derived from r²SCAN and from the RPA on formation and cohesion (on r²SCAN's orbitals) gives Nb<sub>5</sub>C<sub>2</sub> [C2/c] a disagreement between the RPA's formation energy and the functional's of 0.013 eV per atom.